First-principles data

r2SCAN meta-GGA gives W2Al in No. 164 an energy above the hull (EAH) of 74 meV atom⁻¹, a cohesive energy Ec of 6.54 eV/atom, a D(EF) of 0.49 per eV per atom, a bare Sommerfeld coefficient of 3.45 mJ/(mol K²), a ρ of 14.1 g/cc and a ΔEf with SOC of -0.015 eV/atom.

r2SCAN meta-GGA predicts that Ba4Cd3Tl in No. 139 has an energy above the hull (EAH) of 0.0 meV atom⁻¹, a cohesive energy Ec of 2.07 eV/atom, a D(EF) of 0.74 per eV per atom, a bare Sommerfeld coefficient of 13.92 mJ/(mol K²), a ρ of 5.94 g/cc and a ΔEf with SOC of -0.409 eV/atom.

r2SCAN meta-GGA gives MgV2Pd9 in No. 123 an energy above the hull (EAH) of 2 meV atom⁻¹, a cohesive energy Ec of 4.35 eV/atom, a D(EF) of 0.80 per eV per atom, a bare Sommerfeld coefficient of 22.7 mJ/(mol K²) and a ρ of 10.17 g/cc.

r2SCAN meta-GGA gives Cr2IrAl2B2 in No. 65 an energy above the hull (EAH) of 24 meV atom⁻¹, a cohesive energy Ec of 5.40 eV/atom, a D(EF) of 0.27 per eV per atom, a bare Sommerfeld coefficient of 4.48 mJ/(mol K²), a ρ of 8.42 g/cc and a ΔEf with SOC of -0.588 eV/atom.

r2SCAN meta-GGA gives Sc4AuC3 in No. 194 an energy above the hull (EAH) of 99 meV atom⁻¹, a cohesive energy Ec of 5.87 eV/atom, a D(EF) of 0.31 per eV per atom, a bare Sommerfeld coefficient of 5.84 mJ/(mol K²), a ρ of 5.76 g/cc and a ΔEf with SOC of -0.562 eV/atom.

r2SCAN meta-GGA predicts that Co2Ga5 in P63/mmc has an energy above the hull (EAH) of 65 meV atom⁻¹, a cohesive energy Ec of 3.51 eV/atom, a D(EF) of 0.12 per eV per atom, a bare Sommerfeld coefficient of 1.96 mJ/(mol K²) and a ρ of 8.06 g/cc.

r2SCAN meta-GGA predicts that SrGa3 in P63/mmc has an energy above the hull (EAH) of 121 meV atom⁻¹, a cohesive energy Ec of 2.98 eV/atom, a D(EF) of 0.48 per eV per atom, a bare Sommerfeld coefficient of 4.52 mJ/(mol K²) and a ρ of 5.30 g/cc.

r2SCAN meta-GGA predicts that YPd14Bi in No. 123 has an energy above the hull (EAH) of 27 meV atom⁻¹, a cohesive energy Ec of 4.26 eV/atom, a D(EF) of 1.03 per eV per atom, a bare Sommerfeld coefficient of 39.0 mJ/(mol K²), a ρ of 11.58 g/cc and a ΔEf with SOC of -0.257 eV/atom.

r2SCAN meta-GGA predicts that NbV2O7 in No. 205 has an energy above the hull (EAH) of 34 meV atom⁻¹, a cohesive energy Ec of 6.23 eV/atom, a D(EF) of 0.36 per eV per atom, a bare Sommerfeld coefficient of 8.6 mJ/(mol K²) and a ρ of 3.05 g/cc.

r2SCAN meta-GGA gives Ca2Ru12P7 in No. 174 an energy above the hull (EAH) of 0.0 meV atom⁻¹, a cohesive energy Ec of 5.64 eV/atom, a D(EF) of 0.49 per eV per atom, a bare Sommerfeld coefficient of 24.1 mJ/(mol K²) and a ρ of 8.40 g/cc.

r2SCAN meta-GGA gives CrGeON in No. 123 an energy above the hull (EAH) of 745 meV atom⁻¹, a cohesive energy Ec of 4.21 eV/atom, a D(EF) of 0.31 per eV per atom, a bare Sommerfeld coefficient of 2.92 mJ/(mol K²) and a ρ of 6.01 g/cc.

r2SCAN meta-GGA gives Y3RuSn2 in No. 62 an energy above the hull (EAH) of 34 meV atom⁻¹, a cohesive energy Ec of 4.91 eV/atom, a D(EF) of 0.64 per eV per atom, a bare Sommerfeld coefficient of 9.00 mJ/(mol K²), a ρ of 6.42 g/cc and a ΔEf with SOC of -0.714 eV/atom.

r2SCAN meta-GGA gives Y3CSb in No. 63 an energy above the hull (EAH) of 0.0 meV atom⁻¹, a cohesive energy Ec of 5.34 eV/atom, a D(EF) of 0.65 per eV per atom, a bare Sommerfeld coefficient of 7.65 mJ/(mol K²), a ρ of 5.62 g/cc and a ΔEf with SOC of -0.835 eV/atom.

r2SCAN+U predicts that SnV5(PO4)6 in No. 1 has an energy above the hull (EAH) of 48 meV atom⁻¹, a D(EF) of 0.23 per eV per atom, a bare Sommerfeld coefficient of 19.4 mJ/(mol K²), a ρ of 3.56 g/cc and a ΔEf with SOC of -2.468 eV/atom.

r2SCAN meta-GGA gives Pt12ZnGa3 in No. 123 an energy above the hull (EAH) of 19 meV atom⁻¹, a cohesive energy Ec of 5.32 eV/atom, a D(EF) of 0.75 per eV per atom, a bare Sommerfeld coefficient of 28.3 mJ/(mol K²), a ρ of 18.23 g/cc and a ΔEf with SOC of -0.403 eV/atom.

r2SCAN meta-GGA predicts that MgNi2In4 in No. 166 has an energy above the hull (EAH) of 65 meV atom⁻¹, a cohesive energy Ec of 3.08 eV/atom, a D(EF) of 0.46 per eV per atom, a bare Sommerfeld coefficient of 7.56 mJ/(mol K²) and a ρ of 6.88 g/cc.

r2SCAN meta-GGA predicts that Zr2BeP in No. 11 has an energy above the hull (EAH) of 0.0 meV atom⁻¹, a cohesive energy Ec of 5.68 eV/atom, a D(EF) of 0.47 per eV per atom, a bare Sommerfeld coefficient of 4.44 mJ/(mol K²) and a ρ of 5.75 g/cc.

r2SCAN meta-GGA gives Y4PdAu3 in Pmm2 an energy above the hull (EAH) of 0.0 meV atom⁻¹, a cohesive energy Ec of 4.81 eV/atom, a D(EF) of 0.64 per eV per atom, a bare Sommerfeld coefficient of 12.16 mJ/(mol K²), a ρ of 9.31 g/cc and a ΔEf with SOC of -0.980 eV/atom.

r2SCAN+rVV10 gives V4MoSe9S in No. 160 an energy above the hull (EAH) of 12 meV atom⁻¹, a cohesive energy Ec of 4.39 eV/atom, a D(EF) of 0.05 per eV per atom, a bare Sommerfeld coefficient of 1.8 mJ/(mol K²) and a ρ of 5.71 g/cc.

r2SCAN meta-GGA gives Nb2CS MAX phase an energy above the hull (EAH) of 18 meV atom⁻¹, a cohesive energy Ec of 6.80 eV/atom, a D(EF) of 0.44 per eV per atom, a bare Sommerfeld coefficient of 4.12 mJ/(mol K²) and a ρ of 6.91 g/cc.

r2SCAN meta-GGA predicts that GeNb4Se8 in P63/mmc has an energy above the hull (EAH) of 15 meV atom⁻¹, a cohesive energy Ec of 4.75 eV/atom, a D(EF) of 0.35 per eV per atom, a bare Sommerfeld coefficient of 10.9 mJ/(mol K²) and a ρ of 6.01 g/cc.

r2SCAN meta-GGA predicts that Sc2Ru3Si4 in No. 15 has an energy above the hull (EAH) of 0.0 meV atom⁻¹, a cohesive energy Ec of 6.00 eV/atom, a D(EF) of 0.43 per eV per atom, a bare Sommerfeld coefficient of 9.00 mJ/(mol K²) and a ρ of 6.34 g/cc.

r2SCAN meta-GGA gives Zr4IrC2 in No. 63 an energy above the hull (EAH) of 50 meV atom⁻¹, a cohesive energy Ec of 7.32 eV/atom, a D(EF) of 0.34 per eV per atom, a bare Sommerfeld coefficient of 5.67 mJ/(mol K²), a ρ of 8.45 g/cc and a ΔEf with SOC of -0.873 eV/atom.

r2SCAN meta-GGA gives Co2Ni5Ir2 in No. 2 an energy above the hull (EAH) of 43 meV atom⁻¹, a cohesive energy Ec of 5.20 eV/atom, a D(EF) of 1.02 per eV per atom, a bare Sommerfeld coefficient of 21.60 mJ/(mol K²), a ρ of 12.68 g/cc and a ΔEf with SOC of 0.017 eV/atom.